InGaZnO4 (space group P2/m), N on O's site next to Sn on In's site, an ordered alloy by r²SCAN (remark: N_O–Sn_In(+5) may not be converged) -> (5+/+) defect level above the top of the valence band -0.20 eV